r²SCAN shifted to the HSE06 gap predicts that orthorhombic CsLiS3Ti [Cmcm] has a refractive index along the a axis at 589 nm of 2.49, a n (E ∥ b, λ = 589 nm) of 2.51 and a refractive index along the c axis at 589 nm of 2.89.